Q: What does r²SCAN+rVV10 give for CaRhB (calcium rhodium boride) [#129]?
A: The mean Bader basin volume (Ca) is 22.7 Å³, the mean Bader basin volume (Rh) is 17.4 Å³ and the mean Bader basin volume (B) is 18.1 Å³.

Q: What does r²SCAN+rVV10 give for ordered CdSn$_{0.5}$Ge$_{0.5}$As$_2$ [#82] (temperature: 300 K)?
A: The cubic forces at classical thermal displacements percent of harmonic is 18, the four phonon percent of heat carrying phonons scattering is 17 and the tunnelling percent of conductivity is 1.